Computed values

compound	space group	functional	phonon mean free path at which the normalized cumulative κ<sub>L</sub> reaches 0.5 (BTE with HSE06, T = 300 K) [nm]	four-phonon scattering rate normalized to the total rate for heat-carrying phonons at 300 K (BTE at the HSE06 level) [%]
CrFeMgO<sub>4</sub>	Imma	HSE06	180.6	3.1